Computed values

r2SCAN+SOC gives AuTeI in P2₁/c, #14 (remark: The undoped crystal's own electrons and holes change the coefficient by 10 μV/K or more up to 10¹⁸ per cm³ at 600 K and up to 10¹⁹ at 900 K, and the second set's often at heavier doping and lower temperature too. Those values hang on the gap, and on giving electrons and holes the same relaxation time. r2SCAN usually makes a gap too narrow. HSE06 gives these bands a gap of 1.15 eV) a Seebeck coefficient at zero doping and T = 600 K of -167 uV/K and a Seebeck coefficient at zero doping and T = 900 K of -110 uV/K. r2SCAN+SOC predicts that copper silver sulfide (AgCuS) in Pnma, #62 (remark: The undoped crystal's own electrons and holes change the coefficient by 10 μV/K or more up to 10¹⁸ per cm³ at 600 K and up to 10¹⁹ at 900 K, and the second set's often at heavier doping and lower temperature too. Those values, of which some even have their sign reversed, hang on the gap, and on giving electrons and holes the same relaxation time. r2SCAN usually makes a gap too narrow) has an intrinsic Seebeck coefficient along the a axis at room temperature of -986 uV/K, an intrinsic Seebeck coefficient along the a axis at 600 K of -687 uV/K, an intrinsic Seebeck coefficient along the a axis at 900 K of -532 uV/K, an intrinsic Sbb(300 K) of 823 uV/K, an intrinsic Sbb(600 K) of 238 uV/K and an intrinsic Sbb(900 K) of 78 uV/K. r2SCAN+SOC gives ordered Mg₀.₂₅Cd₀.₇₅Se in P4̄3m, #215 a Seebeck coefficient at zero doping and T = 900 K of -608 uV/K. r2SCAN+SOC predicts that Ag₂AlBO₄ in I4̄, #82 (remark: The undoped crystal's own electrons and holes change the coefficient by 10 μV/K or more up to 10¹⁸ per cm³ at 900 K, and the second set's often at heavier doping and lower temperature too. Those values hang on the gap, and on giving electrons and holes the same relaxation time. r2SCAN usually makes a gap too narrow. HSE06 gives these bands a gap of 2.44 eV; The holes are so heavy that they may hop rather than move in bands, which the calculation assumes) has an intrinsic Seebeck coefficient along the a axis at 900 K of -618 uV/K and an intrinsic Seebeck coefficient along the c axis at 900 K of -654 uV/K. HSE06+SOC predicts that CuAlTeSe in I2₁2₁2₁, #24 has an intrinsic Seebeck coefficient along the a axis at 900 K of -527 uV/K, an intrinsic Sbb(900 K) of -528 uV/K and an intrinsic Seebeck coefficient along the c axis at 900 K of -573 uV/K. r2SCAN+SOC gives YAgSeS in P2₁, #4 a Seebeck coefficient at zero doping and T = 900 K of -115 uV/K. r2SCAN+SOC gives α-diarsenic tritelluride (remark: The undoped crystal's own electrons and holes change the coefficient by 10 μV/K or more up to 10¹⁹ per cm³ at 600 K and up to 10²⁰ at 900 K, and the second set's often at heavier doping and lower temperature too. Those values, of which some even have their sign reversed, hang on the gap, and on giving electrons and holes the same relaxation time. r2SCAN usually makes a gap too narrow. HSE06 gives these bands a gap of 0.58 eV) a Seebeck coefficient at zero doping and T = 300 K of -103 uV/K, a Seebeck coefficient at zero doping and T = 600 K of -122 uV/K and a Seebeck coefficient at zero doping and T = 900 K of -126 uV/K. HSE06+SOC predicts that covellite copper(II) sulphide in P6₃/mmc, #194 has an intrinsic Seebeck coefficient along the a axis at room temperature of 4 uV/K, an intrinsic Seebeck coefficient along the a axis at 600 K of 9 uV/K, an intrinsic Seebeck coefficient along the a axis at 900 K of 15 uV/K, an intrinsic Seebeck coefficient along the c axis at room temperature of 4 uV/K and an intrinsic Seebeck coefficient along the c axis at 900 K of 17 uV/K. r2SCAN+SOC predicts that BaZnSbF in P4/nmm, #129 (remark: The undoped crystal's own electrons and holes change the coefficient by 10 μV/K or more up to 10²⁰ per cm³ at 300 K, up to 10²⁰ at 600 K and up to 10²¹ at 900 K, and the second set's often at heavier doping and lower temperature too. Those values, of which some even have their sign reversed, hang on the overlap, and on giving electrons and holes the same relaxation time. r2SCAN can close a real gap) has an intrinsic Seebeck coefficient along the a axis at room temperature of -7 uV/K, an intrinsic Seebeck coefficient along the a axis at 600 K of 0 uV/K and an intrinsic Seebeck coefficient along the a axis at 900 K of 4 uV/K. r2SCAN+SOC gives defect chalcopyrite cadmium indium telluride in I4̄, #82 an intrinsic Seebeck coefficient along the a axis at 600 K of -602 uV/K, an intrinsic Seebeck coefficient along the a axis at 900 K of -386 uV/K, an intrinsic Seebeck coefficient along the c axis at 600 K of -473 uV/K and an intrinsic Seebeck coefficient along the c axis at 900 K of -198 uV/K. HSE06+SOC gives BiScTe₃ in R3m, #160 an intrinsic Seebeck coefficient along the a axis at 600 K of -15 uV/K, an intrinsic Seebeck coefficient along the a axis at 900 K of -3 uV/K, an intrinsic Seebeck coefficient along the c axis at room temperature of 100 uV/K, an intrinsic Seebeck coefficient along the c axis at 600 K of 142 uV/K and an intrinsic Seebeck coefficient along the c axis at 900 K of 164 uV/K. HSE06+SOC predicts that AgIn₅Te₈ in P4̄2m, #111 has a Seebeck coefficient at zero doping and T = 600 K of -510 uV/K and a Seebeck coefficient at zero doping and T = 900 K of -378 uV/K.